DFT results

SrAu3Al3 [P21/m] by DFT (r2SCAN) => plasma frequency 4.61 eV, rms Fermi velocity 6.83 ×10⁵ m/s, resistivity times mean free path 17.0 ×10⁻¹⁶ Ω m², lowest plasma frequency 2.84 eV, highest plasma frequency 5.69 eV, resistivity times mean free path along best axis 11.8 ×10⁻¹⁶ Ω m²
strontium chromium rhenium oxide [Fm-3m] by r²SCAN+U => states at the Fermi level per eV per atom of its element (Sr 4d) 0.043, states at the Fermi level per eV per atom of its element (Cr 3d) 0.042, states at the Fermi level per eV per atom of its element (Re 5d) 1.45, states at the Fermi level per eV per atom of its element (O 2p) 0.16
Hf1 La2 Pt2 Zr1 [Ibam] by DFT (r2SCAN) => colour CIELAB (L*) 77, colour CIELAB (a*) 1, colour CIELAB (b*) 1, colour CIELAB (C*) 2
Cd3 Mg1 S2 Te2 [Pmm2], biaxially strained by -1.6% in the (100) plane by DD-RSH-CAM => calculated band gap 1.82 eV